Simulation summary

monoclinic Ga2Se3TeZn in P2/m, monoclinic, wavelength: 980, thickness: 1500, diameter: 30, bias: 3, gap: HSE06, bands: semilocal / AMSET (on r²SCAN's bands) / mobility of electrons in the photodiode 25.1 cm²/(V s) / mobility of holes in the photodiode 58.1 cm²/(V s)